With PET-OMat-S (machine-learned potential), we obtain for the (11-20) facet of Sc2SbSe in P-6m2, hexagonal (7.9-Å-thick slab) a surface energy γ of 0.8 J/m².
With r2SCAN+U, we obtain for Co2Ti3Sb(PO4)6 in P1, triclinic a V_zz at the Sb nucleus of -1.96 ×10²¹ V/m², an electric field gradient asymmetry η at the antimony nucleus of 0.73, a size of the Sb NMR quadrupolar coupling C_Q of 25.7 MHz and a highest Sb NQR frequency of 7.12 MHz.
Calculations on Cs4NaPu3Br12 in Im-3m, cubic with HSE yield a calculated band gap in one spin channel of 5.44 eV.
With optB88-vdW, we obtain for LuCo3B2 in P6/mmm an E_form of -0.5 eV per atom.
With r²SCAN, we obtain for Ir2PdAl3 in P4/mmm, tetragonal an unscreened Drude plasma energy of 5.32 eV, a minimum principal-axis bare plasma energy ħω_p,min of 4.80 eV, a lowest bulk plasmon energy of 20.56 eV, a plasmonic FOM (−Re ε/Im ε) at 633 nm of 0.39, a solar absorptivity of the opaque material of 43 % and a luminous transmittance T_lum for a 10 nm thin film of 39 %.
Calculations on the bcc Ta(110)/orthorhombic CsCuO(110) contact with r2SCAN+rVV10 with HSE06 band edges (remark: this method failed a lab check: a barrier's change between two metals on one substrate) yield an n-type Schottky barrier of 1.56 eV and a p-type Schottky barrier of 0.62 eV.
Calculations on Ba2RhCuSb2 in P-6m2, hexagonal with r2SCAN+rVV10 yield a real part of the dielectric constant at a wavelength of 633 nm of 3.9 and an ε_2 at 633 nm of 8.3.
With r2SCAN+SOC, we obtain for PdCu4 in Immm, orthorhombic (remark: doubtful: it includes the strain energy of another functional's geometry) an E_form of -0.1 eV per atom.
Calculations on C14H14N4O6 in P-1 (-1.5% uniaxial strain along [100]) with rVV10 (remark: without LO-TO splitting) yield a highest optical phonon frequency at Γ of 3320 cm^-1.
Calculations on V4C3 in R-3m, rhombohedral with r²SCAN yield an unscreened Drude plasma energy of 3.22 eV, a minimum principal-axis bare plasma energy ħω_p,min of 2.39 eV, a lowest bulk plasmon energy of 12.75 eV, a plasmonic FOM (−Re ε/Im ε) at 633 nm of 0.00, a solar absorptivity of the opaque material of 40 % and a luminous transmittance T_lum for a 10 nm thin film of 19 %.
Calculations on Ti3Cu4Al2 in P-3m1, trigonal with r²SCAN yield an average QTAIM charge of Ti of 1.11 e, an average QTAIM charge of Cu of -1.24 e and an average QTAIM charge of Al of 0.82 e.
With r2SCAN+rVV10, we obtain for HfVSe4 in C2/m, monoclinic a worst-axis ρ_0λ of 662 ×10⁻¹⁶ Ω m² and a spin polarisation of the current of 10 %.
Calculations on VMo3S7Se in Cm with r2SCAN+D3(BJ) yield a N(E) within ~0.4 eV of E_F of 0.283 states/eV per atom.
With r²SCAN, we obtain for SrPd2Al2 in I4/mmm, tetragonal an unscreened Drude plasma energy of 5.94 eV, a minimum principal-axis bare plasma energy ħω_p,min of 3.85 eV, a lowest bulk plasmon energy of 12.37 eV, a plasmonic FOM (−Re ε/Im ε) at 633 nm of 2.1, a solar absorptivity of the opaque material of 23 % and a luminous transmittance T_lum for a 10 nm thin film of 44 %.
Calculations on CrPoI in C2/m, monoclinic with r2SCAN with spin-orbit coupling, self-consistent yield a magnetic anisotropy constant K (r²SCAN, self-consistent) of 6.49 MJ/m³ and a MAE per magnetic atom (r2SCAN, self-consistent) of 3.750 meV.
Calculations on Sr2Ir4Sn3Ge in P-4m2 with r²SCAN yield a V_zz at the Sr nucleus of 1.42 ×10²¹ V/m², an electric field gradient asymmetry η at the strontium nucleus of 0.20, a size of the Sr NMR quadrupolar coupling C_Q of 10.5 MHz, a highest Sr NQR frequency of 1.74 MHz, a V_zz at the Ge nucleus of -5.00 ×10²¹ V/m² and an electric field gradient asymmetry η at the germanium nucleus of 0.00.
With r2SCAN+rVV10, we obtain for CdBeO2 in I-42d, tetragonal a magnetic moment of 0.0 Bohr magnetons per atom.
With r2SCAN+rVV10, we obtain for stannous phosphite in Cc, monoclinic an E_form of -1.7 eV per atom.
With SevenNet-0 (machine-learned potential), we obtain for YScInAl in P4mm, tetragonal a B_0 of 62 GPa.
Calculations on holes in the valence band of β-zinc diphosphide in P21/c, monoclinic with r2SCAN with spin–orbit coupling (remark: The undoped crystal's own electrons and holes change the coefficient by 10 μV/K or more up to 10¹⁸ per cm³ at 900 K, and the second set's often at heavier doping and lower temperature too. Those values hang on the gap, and on giving electrons and holes the same relaxation time. r2SCAN usually makes a gap too narrow. HSE06 gives these bands a gap of 1.45 eV) yield a maximum PF/τ at room temperature of 9.7 ×10¹⁰ W/(m K² s), a maximum PF/τ at 600 K of 23 ×10¹⁰ W/(m K² s) and a maximum PF/τ at 900 K of 37 ×10¹⁰ W/(m K² s).
Calculations on LaPoCl in P4/nmm with r2SCAN+rVV10 shifted to the HSE06 gap yield a long-wavelength index of refraction of 2.95, a high-frequency dielectric constant of 8.69, an optical constant n at 589 nm of 3.44, a static electronic birefringence of 0.233, a birefringence at 589 nm of 0.334 and an absorption threshold for vertical transitions at α = 1 μm⁻¹ of 1.35 eV.
Calculations on BaCaAg2Zn2 in P-3m1, trigonal with SevenNet-l3i5 (machine-learned potential) (remark: without LO-TO splitting) yield a highest optical phonon frequency at Γ of 184 cm^-1.
Calculations on TaNb5Ir2 in P-4m2, tetragonal with r²SCAN yield a worst-axis ρ_0λ of 15.1 ×10⁻¹⁶ Ω m².
With r2SCAN+rVV10, we obtain for the β-SiB3(010)/tetragonal CuGaS2(103) interface, lattice match 2 a work of separation W_sep of 1.80 J/m², a shortest nearest-neighbour distance across the interface of 1.92 Å and an interfacial dipole energy of -0.0965 eV.
Calculations on the (01-12) surface of Ba3MgPtO6 in R-3c (ending in O over BaMg and, on the other side, ending in O over Ba) with r²SCAN yield an average surface formation energy of 1.14 J/m², an occupied surface-state level above the bulk VBM of 0.19 eV, an energy separation of unfilled surface states below the conduction-band bottom of 1.94 eV and a tensile surface stress averaged over both faces and all in-plane directions of 0.0 N/m.
Calculations on WO3 in Pbcm (+1.5% uniaxial strain along [100], other dimensions held) with HSE yield an average distance from each atom to its closest neighbor of 1.784 Å, a shortest bond length from O to its first coordination sphere of 1.739 Å and a maximum first-shell O–neighbour separation r_max of 1.888 Å.
Calculations on D023-ZrGa3 with r²SCAN yield a temperature coefficient of resistance (TCR) at room temperature of 0.36 % per K, an electrical resistivity at 77 K of 2.0 μΩ-cm, a ρ_wire (8 nm, 300 K, best of three axes) of 28 μΩ-cm, a current-weighted electron mean free path at room temperature of 15 nm, a Drude lifetime τ_D at room temperature of 16 fs and a κ_el at room temperature from the Wiedemann–Franz relation of 58 W/(m K).
With r2SCAN+D3(BJ), we obtain for HfS2Br2 in C2/m, monoclinic an E_form of -1.5 eV per atom.
Calculations on C8H14CuO12 in P21, monoclinic with HSE yield a largest magnitude of the magnetisation integrated over one Cu-centred atomic sphere of 0.78 μB.
Calculations on orthorhombic PbCl2(100) on tetragonal Ba2SnO4(001) with r2SCAN+rVV10 with HSE06 band edges yield a valence band offset of PbCl2 with respect to Ba2SnO4 of -0.50 eV.
Calculations on Na6AsPS8 in Pm, monoclinic (uniaxial [001] strain of -2%) with r²SCAN yield a mean atomic volume of 26 Å3/atom.
Calculations on CaPd2Ge2 in I4/mmm, tetragonal with r²SCAN yield a superconducting T_c for a Coulomb pseudopotential of 0.10 of 2.5 K and a superconducting T_c for a Coulomb pseudopotential of 0.16 of 1.0 K.